1. Ca2CuZn2P3 (calcium copper zinc phosphide) (space group P6_3/mmc), C-on-P substitution (C_P), Wyckoff 4f, x = 1/3, y = 2/3, z = 0.07: HSE06 trap level E_t − E_v (0/−) 0.02 eV, trap depth E_c − E_t (0/−) 0.87 eV
2. BeCdSn2As4 (space group I-4), Al on Sn's site, site 2d at 0 0.5 0.75: r²SCAN+rVV10 with HSE06 band edges trap level E_t − E_v (0/−) 0.02 eV, trap depth E_c − E_t (0/−) 0.81 eV
3. SrCa3O4 (strontium calcium oxide) (space group Pm-3m), N-on-O substitution (N_O), Wyck. 1b, frac. coords. 0.5 0.5 0.5: r²SCAN with HSE06 band edges trap level E_t − E_v (+/0) 0.92 eV, trap depth E_c − E_t (+/0) 4.11 eV, trap level E_t − E_v (0/−) 2.12 eV, trap depth E_c − E_t (0/−) 2.91 eV
4. Mg2GeS4 (space group Pnma), Ge vacancy (V_Ge): HSE06 (remark: further charges may be stable) trap level E_t − E_v (2−/4−) 2.80 eV, trap depth E_c − E_t (2−/4−) 0.69 eV
5. magnesium boron nitride (space group P4/mmm), N on the B site (N_B): HSE06 (remark: further charges may be stable) trap level E_t − E_v (0/2−) 1.06 eV, trap depth E_c − E_t (0/2−) 0.20 eV
6. h-BN (space group P63/mmc), Be on B's site: r²SCAN trap level E_t − E_v (0/−) 0.45 eV [experimental value: BN (cubic, F-43m): defect level above the valence band 0.23 eV (single crystal, for Be, 298 to 873 K, acceptor, activation energy from resistance slope, resistance vs temperature)]
7. Lu2ZrO5 (lutetium zirconium oxide) (space group Cmcm), interstitial Zr (Zr_i): r²SCAN with HSE06 band edges (remark: further charges may be stable) trap level E_t − E_v (+/0) 4.74 eV, trap depth E_c − E_t (+/0) 1.06 eV
8. AgIn3P2Se2 (space group P-4m2), Sn-on-In substitution (Sn_In), 1d site at (0, 0, 0.5): HSE06 trap level E_t − E_v (+/0) 0.93 eV, trap depth E_c − E_t (+/0) 0.01 eV
9. 3C-gallium phosphide, Si-on-Ga substitution (Si_Ga): HSE06 trap level E_t − E_v (+/0) 2.15 eV, trap depth E_c − E_t (+/0) 0.12 eV [experimental value: GaP (F-43m): defect level below the conduction band 0.082 eV (for Si, donor on Ga site); GaP (zincblende, F-43m): defect level below the conduction band 0.085 eV (for Si, donor, Ga site)]
10. zinc-blende gallium arsenide, As on the Ga site complexed with a Te-on-As substitution (As_Ga–Te_As): r²SCAN (remark: at or just beyond a band edge in HSE06) trap level E_t − E_v (2+/+) -0.13 eV
11. WMoTe2Se2 (space group P-6m2), Se vacancy (V_Se): HSE06 (remark: further charges may be stable) trap level E_t − E_v (0/−) 0.81 eV, trap depth E_c − E_t (0/−) 0.25 eV
12. Ga2SiS (space group I-42d), S on the Si site (S_Si): r²SCAN with HSE06 band edges (remark: further charges may be stable) trap level E_t − E_v (2+/0) 1.45 eV, trap depth E_c − E_t (2+/0) 0.66 eV
13. CuAu-I ordered InGaAs2 (space group P-4m2), Ga vacancy (V_Ga): r²SCAN+rVV10 with HSE06 band edges (remark: further charges may be stable) trap level E_t − E_v (+/3−) 0.54 eV, trap depth E_c − E_t (+/3−) 0.16 eV
14. c-indium oxide, Mg-on-In substitution complexed with a F interstitial (Mg_In–F_i): PBE0 (remark: Mg_In–F_i(0) can rearrange into a lower defect; Mg_In–F_i can rearrange into a lower defect) trap level E_t − E_v (0/−) 1.07 eV
15. CaMg2Bi2 (space group P-3m1), Ca vacancy: HSE06 trap level E_t − E_v (0/−) 0.01 eV, trap depth E_c − E_t (0/−) 1.10 eV, trap level E_t − E_v (−/2−) 0.06 eV, trap depth E_c − E_t (−/2−) 1.06 eV
16. Zn2Si2SbAs3 (space group C2), Si vacancy (V_Si): HSE06 (remark: further charges may be stable) trap level E_t − E_v (2−/3−) 1.32 eV, trap depth E_c − E_t (2−/3−) 0.06 eV